First-principles data

Q: What does DFT-r2SCAN give for the (100) facet of Fe4ZnGa (space group C2/m) (14.0 Å thin film)?
A: The vacuum work function is 3.83 eV.

Q: What does DFT-r2SCAN give for ZrW2O8 (space group Pmn2_1) (remark: signs depend on the cell's orientation)?
A: The 33 component of the linear electro-optic tensor r is 2.88 pm/V, the 23 component of the linear electro-optic tensor r is 2.42 pm/V, the 42 component of the linear electro-optic tensor r is 1.55 pm/V, the 13 component of the linear electro-optic tensor r is 0.80 pm/V and the 51 component of the linear electro-optic tensor r is 0.66 pm/V.

Task: estimate the DFT-r2SCAN result for CaIr2GeSi (space group I4mm).
Answer: wavelength of the reflectance dip 430 nm and reflectivity at the dip wavelength 32 %

Q: What does r²SCAN+rVV10 give for Y2MnTe7 (space group Cmcm)?
A: The V/N is 30.4 A^3/atom.

Q: What does DFT-r2SCAN give for Ga5As3S3 (space group Pmm2) (at T = 300 K)?
A: The lattice contribution to the thermal conductivity is 14 W m⁻¹ K⁻¹, the lattice contribution to thermal conductivity in the isotopically pure limit is 14 W m⁻¹ K⁻¹, the κ_lat (grain size 100 nm) is 6.1 W m⁻¹ K⁻¹, the lattice contribution to the thermal diffusivity is 8.2 mm²/s, the constant-volume heat capacity is 1.66 MJ/(m³ K) and the anharmonic phonon linewidth as a percentage of phonon frequency (weighted by heat capacity) is 0.84.

Q: What does DFT-r2SCAN give for the (112) facet of PbCrO4 (space group I4_1/a) (spin-unpolarized)?
A: The specific surface energy is 0.35 J m⁻².

Q: What does r²SCAN+rVV10 give for Tl2CuHgBr5 (space group Cmc2_1)?
A: The Cu-site Vzz is 4.29 ×10²¹ V/m², the asymmetry parameter of the electric field gradient at Cu is 0.36, the absolute value of the nuclear quadrupole coupling constant of copper is 22.8 MHz and the maximum copper nuclear quadrupole resonance (NQR) frequency is 11.7 MHz.

Task: estimate the DFT-r2SCAN result for Ca2Ti2SnO8 (space group C2/m).
Answer: second-order elastic constant C44 49.8 GPa, second-order elastic constant C55 67.9 GPa, second-order elastic constant C66 16.4 GPa, second-order elastic constant C15 1.0 GPa, second-order elastic constant C25 3.1 GPa and second-order elastic constant C35 -20.2 GPa